Simulation summary

Formula & Symmetry & Theory & Result \\
\hline
Ca$_4$N$_2$HI & R$\bar{3}$m, #166 & PET-MAD-S 1.6+D3(BJ) (machine-learned potential) & cell volume V (hexagonal axes, 24 atoms) 452.3 Å³; volume per atom 18.85 Å³ \\
BeThN$_2$ & P2$_1$/c, #14 & r2SCAN & cell volume V 197.1 Å³; number of atoms in the cell 16 \\
HfNi4Hg & F-43m & HSE06 & cell volume V (Z = 4) 317.2 Å³ \\
K$_2$CuV$_2$O$_6$(O$_2$) & Pc, #7 & r2SCAN+U & cell volume V (26 atoms) 418.6 Å³ \\